r2SCAN meta-GGA run on Ni2In3 (P-3m1) finished: energy above hull = 0.0 meV/atom, cohesive energy = 3.52 eV/atom, states at Fermi level = 0.31 per eV per atom, unenhanced Sommerfeld coefficient = 3.70 mJ/(mol K²), density = 8.72 g/cm³
r2SCAN meta-GGA run on CrAu5 (Cm) finished: energy above hull = 42 meV/atom, cohesive energy = 3.46 eV/atom, states at Fermi level = 0.32 per eV per atom, unenhanced Sommerfeld coefficient = 4.56 mJ/(mol K²), density = 16.63 g/cm³, formation energy with spin-orbit coupling = -0.030 eV/atom
PET-OMAD-S (machine-learned potential) run on B11 TiAu finished: lowest optical phonon at the zone centre (negative if imaginary) = 106.2 cm⁻¹, mean linear thermal expansion coefficient at 300 K = 10.19 10⁻⁶/K, mean Grüneisen parameter at 300 K = 1.927, heat capacity at constant pressure at 300 K = 47.76 J/(mol K), entropy at 298.15 K = 69.32 J/(mol K)
r2SCAN+rVV10 run on La4GeBi2 (I-42d) finished: energy above hull = 20 meV/atom, cohesive energy = 4.80 eV/atom, states at Fermi level = 0.65 per eV per atom, unenhanced Sommerfeld coefficient = 10.71 mJ/(mol K²), density = 7.63 g/cm³, formation energy with spin-orbit coupling = -1.067 eV/atom
r2SCAN meta-GGA run on Zr4Bi2Sb (I-42d) finished: energy above hull = 50 meV/atom, cohesive energy = 4.81 eV/atom, states at Fermi level = 0.63 per eV per atom, unenhanced Sommerfeld coefficient = 10.43 mJ/(mol K²), density = 8.92 g/cm³, formation energy with spin-orbit coupling = -0.522 eV/atom
r2SCAN meta-GGA run on Ru2ZrAl (P4/mmm) finished: energy above hull = 2 meV/atom, cohesive energy = 6.21 eV/atom, states at Fermi level = 0.51 per eV per atom, unenhanced Sommerfeld coefficient = 4.80 mJ/(mol K²), density = 8.70 g/cm³
r2SCAN meta-GGA run on Ca2Mg(CO3)3 (P31c) finished: vibrational entropy (50 K) = 15 J/(mol K), vibrational entropy (100 K) = 61 J/(mol K), vibrational entropy (200 K) = 164 J/(mol K), vibrational entropy (298 K) = 248 J/(mol K), vibrational entropy (600 K) = 438 J/(mol K), vibrational entropy (1000 K) = 606 J/(mol K)
r2SCAN+rVV10 run on a-ZrAlScOx (Zr:Al:Sc = 54:23:23) (remark: a learned potential made the glass) finished: vibrational entropy at 300 K = 2.06 k_B per atom, zero-point energy = 73.3 meV/atom